Simulation summary

Au2Mg3Zn4 (space group C2/m) was studied in r²SCAN, where its permittivity at 633 nm (ε1) equals -17 and its permittivity at 633 nm (ε2) equals 16.